DFT results

Task: estimate the PET-OMAD-S (machine-learned potential) result for GaAl2B2Sb5 [Imm2, orthorhombic].
Answer: cell volume (20 atoms) 480.6 Å³

Task: estimate the PBEsol result for CoNiRu4 [P4/mmm, tetragonal].
Answer: cell volume 74.31 Å³ and number of atoms in the cell 6

Task: estimate the GFN1-xTB (tight binding) result for TiSi3C4 [Amm2].
Answer: cell volume 181.1 Å³ and number of atoms in the cell 16

Task: estimate the PBEsol result for half-Heusler MgNiSb [F-43m, cubic].
Answer: cell volume (Z = 4) 217.1 Å³

Task: estimate the LDA result for rock-salt GeSe [Fm-3m, cubic].
Answer: cell volume (8 atoms) 174.8 Å³

Q: What does r2SCAN give for Pt2Ga3 [P-3m1]?
A: The cell volume is 81.79 Å³ and the number of formula units Z is 1.

Task: estimate the SCAN result for rock-salt AgF.
Answer: cell volume 117.6 Å³ and number of atoms in the cell 8

Task: estimate the r2SCAN result for HfNb5VN7 [I4mm].
Answer: cell volume 299.5 Å³, number of formula units Z 2 and volume per atom 10.70 Å³

Q: What does mBEEF give for CuPbSb [P213, cubic]?
A: The cell volume (12 atoms) is 276.8 Å³.

Task: estimate the MACE-MPA-0 (machine-learned potential) result for Be4Se3O [Amm2, orthorhombic].
Answer: cell volume 245.8 Å³ and number of formula units Z 2

Q: What does PET-MAD-S 1.6 (machine-learned potential) give for YTiP2 [R-3m, rhombohedral]?
A: The cell volume (hexagonal axes, 12 atoms) is 226.1 Å³.

Q: What does r2SCAN+U give for SrLaCoFeO6 [F-43m, cubic]?
A: The cell volume is 454.0 Å³, the number of formula units Z is 4 and the volume per atom is 11.35 Å³.